Computed values

PBEsol gives W2RuPt (Cmmm) a unit cell volume of 118.2 Å³ and a number of formula units Z of 2. PBE gives LaScF6 (P2/m) a unit cell volume of 121.8 Å³ and a number of atoms in the cell of 8. r2SCAN+D3(BJ) gives monoclinic Nb3AgO8 (C2/c) a unit cell volume (Z = 4) of 595.7 Å³. r2SCAN predicts that hexagonal PbTi3 (P6_3/mmc) has a unit cell volume (8 atoms) of 147.5 Å³ and a volume per atom of 18.44 Å³.